First-principles data

## ZrCo₃ in #221
DFT-PBEsol results
volume of the unit cell (Z = 1): 50.05 Å³

## Na2TlScBr6 in R3
r2SCAN+rVV10 results
cell volume V (hexagonal axes, 30 atoms): 925.2 Å³

## ReSSe in #160
DFT (LDA) results
cell volume (hexagonal axes, 9 atoms): 159.6 Å³
volume per atom: 17.73 Å³

## ZnAl₂SnO₆ in #146
r2SCAN+D3(BJ)-ATM results
cell volume (hexagonal axes): 290.2 Å³
number of atoms in the cell: 30

## HfTiNb₂N₄ in #25
DFT-PBEsol results
cell volume V: 83.31 Å³
number of formula units Z: 1
volume per atom: 10.41 Å³

## NaCrSe2 in R3m
SevenNet-0 (machine-learned potential) results
unit cell volume (hexagonal axes, Z = 3): 254.4 Å³
volume per atom: 21.20 Å³

## Y2AsO2 in P42/mnm
DFT-r2SCAN results
volume of the unit cell: 384.2 Å³
number of formula units Z: 4
volume per atom: 19.21 Å³

## RhIr₃Sb₄Se₄ in #146
DFT-r2SCAN results
cell volume (hexagonal axes, Z = 3): 724.7 Å³